Calculated properties

[PBEsol+DMFT at 600 K with a fixed double counting] Co6C9H14Se6 (space group Cm, no. 8), double counting: fixed, bands: pbesol, kelvin: 600: magnetic-ion PDOS normalized to the total DOS at the poorer DMFT gap edge (0 when the gap is absent or determined by a wide band) = 0.00 %
[r2SCAN+rVV10] KEu2I5 (space group P21/c, no. 14), 300 K: median mean free path (MFP) of heat-conducting phonons = 13 nm, median v_g (heat carriers) = 1.3 km s⁻¹, median relaxation time τ of the heat carriers = 7.7 ps
[DFT-LDA] VTiNbS6 (space group Cm), -0.75% uniaxial strain along [010]: net spin moment = 0.00 μB per atom
[DFT-LDA] Nb2SSe3 (space group P3m1): E_f = -1.00 eV atom⁻¹
[HSE06 hybrid DFT] Ir4Sb4Te3S (space group R3): effective mass of electrons = 0.44 m₀
[r2SCAN meta-GGA] Zr3TiB8 (space group P6/mmm): mean atomic volume = 9.8 Å3/atom
[r2SCAN0] CsNO3 (space group Pmmn): calculated min. direct gap = 6.343 eV
[r2SCAN meta-GGA] NbV2Sn (space group P4/mmm, no. 123): size of the spin moment per vanadium atom with spin-orbit interaction included = 1.72 Bohr magnetons
[r2SCAN+U] SrMnTeO6 (space group P312, no. 149): distance to the convex hull = 0.0 meV per atom, theoretical density = 5.01 g/cm³, formation energy E_f calculated with spin–orbit coupling (SOC) = -2.050 eV atom⁻¹
[r2SCAN meta-GGA] La2FePtSi4 (space group Amm2, no. 38): E_f = -0.81 eV atom⁻¹
[rev-vdW-DF2] ScHfZr3 (space group Cm, no. 8): calculated band gap = 0.00 eV
[r2SCAN+rVV10] Mg2Cd8Sb3As17 (space group C2): bulk modulus K = 44 GPa
[r2SCAN meta-GGA] ordered Cs0.5K0.5TlF2 (space group P2/m, no. 10): b-axis hole effective mass = 1.7 m₀, effective hole mass m_h parallel to [10−1] = 2.9 m₀, hole mass m_h at 2 degrees from [101] = 9.3 m₀
[r2SCAN meta-GGA] NbW4 (space group C2/m): first-neighbor distance r(W–W) = 2.73 angstrom, first-neighbor distance r(Nb–Nb) = 2.76 angstrom
[HSE06 hybrid DFT] beta-thallium tellurite, F at the O position, Wyckoff position 4e at (0.11, 0.7, 0.34): (−/+) CTL above the VBM = 2.36 eV, (−/+) CTL below the CBM = 0.73 eV
[SCAN+rVV10] ordered LuScS2Br0.5Cl1.5 (space group Fmm2, no. 42): mean atomic volume = 24.5 Å3/atom